compound & space group & system & theory & result \\
\hline
AgCu2PSe4 & I-42m & electrons & HSE06 + SOC & thermopower S with 1e+18 carriers/cm³ at 300 K -245 μV/K; thermopower S with 1e+19 carriers/cm³ at 300 K -94 μV/K; thermopower S with 1e+20 carriers/cm³ at 300 K -69 μV/K; thermopower S with 1e+21 carriers/cm³ at 300 K -34 μV/K \\
Nb4N5(001) with a NbP(001) overlayer & - & - & r²SCAN+rVV10 & minimum interfacial distance 2.24 Å \\